- CuY3N2S2 (P-4m2): MACE-MPA-0 (machine-learned potential) volume per atom 20.9 Å³ per atom
- Al8HfY3 (#160): r2SCAN volume per atom 19.4 Å³ per atom